DFT results

compound	space group	functional	remark	net magnetic moment [μB/formula unit]
tetragonal F4FeIn2	#139	r2SCAN+U	-	0.00
NiPt	R-3m	LAK	-	1.29
Ti2Fe2RhPtAl2	P-4m2	r2SCAN	doubtful	1.00
hexagonal Co2Mo3Ni	#187	r2SCAN	another spin order may be lower	1.99
TiWCo4	P-6m2	vdW-DF-C09	another spin order may be lower	1.72
trigonal Cu5Ni	#164	HISS	other calculations of this phase find no net moment	1.00
MgZrN2	I41/amd	r2SCAN	-	0.00
Cs3Ag3Bi2	R-3m	PBE	-	0.00
monoclinic Br6In3Np	#14	r2SCAN+U	-	4.0
monoclinic LaNbO6Pt	#7	r2SCAN	-	0.00
rhombohedral AgLiNi3O8Sn	#160	PBEsol	another spin order may be lower	1.78
monoclinic AuCMn2	#12	rev-vdW-DF2	another spin order may be lower	5.09